DFT results

* LaKCs2Br6 (space group P21/c, monoclinic): r²SCAN+rVV10 quadrupole coupling size (K) 0.684 MHz, highest NQR line (K) 0.358 MHz, field gradient Vzz (La) 1.69 ×10²¹ V/m², field gradient's asymmetry (La) 0.46, quadrupole coupling size (La) 8.42 MHz, highest NQR line (La) 1.77 MHz
* CuC10N2H8Br4 (space group P-1, triclinic): r²SCAN+rVV10 quadrupole coupling size (Cu) 22.0 MHz, highest NQR line (Cu) 11.2 MHz